Computed values

Q: What does r2SCAN shifted to the HSE06 gap give for Hf2 O7 Sc2 (C2/m)?
A: The direct-transition absorption onset at α = 1 × 10⁴ cm⁻¹ is 6.25 eV, the calculated onset energy in excess of the band gap E_g is 0.18 eV, the direct-transition absorption onset at α = 10 × 10⁴ cm⁻¹ is 6.47 eV, the coefficient of direct absorption for 589 nm light is 0.00 per μm and the theoretical maximum power conversion efficiency of a 0.5 μm thick solar cell from direct absorption is 0.0 %.

Q: What does r2SCAN give for Ag9BS6 (P1)?
A: The mean Bader charge on silver atoms is 0.37 e, the mean Bader charge on boron atoms is 1.60 e and the mean Bader charge on sulfur atoms is -0.83 e.